Calculated properties

compound	space group	case	observed	method	remark	result
PtN₄H₁₂Cl₂	I4/mmm	-	-	r2SCAN+rVV10 shifted to the HSE06 gap	-	refractive index at 589 nm (E ⊥ c) 1.67; real part of the refractive index for E ∥ c at 589 nm 1.68
Po₃Bi₂	-	2D sheet	-	TM	doubtful: it includes the strain energy of another functional's geometry	ΔEf -0.09 eV atom⁻¹
C₇H₇NO₆Sr	P1̄	V_N	-	r2SCAN+rVV10 with HSE06 band edges	-	number of unpaired electrons (q = 0) 1; number of unpaired electrons (q = -1) 0.00
HfTi2Ge	Cmcm	-	-	DFT-r2SCAN	-	plasma frequency ωp 3.35 eV; square root of the mean-square Fermi velocity 3.28 ×10⁵ m/s; product of resistivity and mean free path 15.8 ×10⁻¹⁶ Ω m²; ħω_p,min 1.93 eV; ωp,max 4.05 eV; electrical resistivity times electron mean free path (ρ·λ) for transport along the best axis 10.8 ×10⁻¹⁶ Ω m²
cubic TiC(100) contact on rhombohedral LiRhO₂(0001)	-	-	-	r2SCAN+rVV10 with HSE06 band edges	this method failed a lab check: a barrier's change between two metals on one substrate	n-SBH 2.22 eV; p-SBH 1.16 eV
PuBa₆O₈	Fm3̄m	-	-	DFT-r2SCAN	-	minimum plutonium–oxygen bond distance d_min 2.26 Å; minimum barium–oxygen bond distance d_min 2.72 Å
C₆H₉IO₄	P2₁2₁2₁	-	-	r2SCAN+rVV10	-	n(C 2p) per atom summed over filled states 2.6; C 2p-band center vs. VBM (occupied states) -5.55 eV; n(H 1s) per atom summed over filled states 0.6; H 1s-band center vs. VBM (occupied states) -5.63 eV; n(O 2p) per atom summed over filled states 4.6; O 2p-band center vs. VBM (occupied states) -3.86 eV
cubic PdCu₃(111)/rhombohedral Cr₂O₃(0001)	-	-	-	r2SCAN+rVV10	this method failed a lab check: work of separation	ideal work of separation (W_sep) 1.40 J/m2
CaZrS₃O₁₂	R3c	-	-	DFT-HSE06	-	calculated direct gap Eg^dir 5.93 eV; calculated band gap with SOC 5.89 eV
Ca₂Al(SO₄)₂ClF₂·4H₂O	I4/m	-	-	DFT-r2SCAN	-	rms atomic displacement of calcium per Cartesian direction at 0 K 0.050 Å; rms atomic displacement of aluminum per Cartesian direction at 0 K 0.051 Å; rms atomic displacement of hydrogen per Cartesian direction at 0 K 0.140 Å; rms atomic displacement of sulfur per Cartesian direction at 0 K 0.045 Å; rms atomic displacement of chlorine per Cartesian direction at 0 K 0.068 Å; rms atomic displacement of oxygen per Cartesian direction at 0 K 0.068 Å
RhPb	P6/mmm	-	a = 5.678, c = 4.428 Å (CoSn type, X-ray diffraction)	DFT-r2SCAN	-	a-axis length 5.705 Å; c 4.458 Å
C34H22N4O8	P-1	-	-	r2SCAN+rVV10	-	mean atoms-in-molecules (AIM) charge on C 0.32 e; mean atoms-in-molecules (AIM) charge on H 0.20 e; mean atoms-in-molecules (AIM) charge on O -1.25 e; mean atoms-in-molecules (AIM) charge on N -1.34 e
V₃KO₈	Pc	-	-	r2SCAN+rVV10	-	ΔEf -2.51 eV atom⁻¹
Zn₂Si₂AsP₃	C2	electrons in the conduction band	-	HSE06 with spin–orbit coupling	-	highest power factor normalised by the relaxation time at 300 K 9.5 ×10¹⁰ W/(m K² s); highest power factor normalised by the relaxation time at 600 K 26 ×10¹⁰ W/(m K² s); highest power factor normalised by the relaxation time at 900 K 50 ×10¹⁰ W/(m K² s)
Mo₂ErSbO₉	C2/c	-	-	r2SCAN shifted to the HSE06 gap	-	n(589 nm) at 60° from c 2.10; refractive index along the b axis at 589 nm 2.11; refractive index for 589 nm light polarised at an angle of 26° to the a-axis 2.14
La2Ir4CuGa3	P-4m2	-	-	DFT-r2SCAN	-	minimum iridium–gallium bond distance d_min 2.48 Å; minimum iridium–copper bond distance d_min 2.54 Å; minimum lanthanum–iridium bond distance d_min 3.23 Å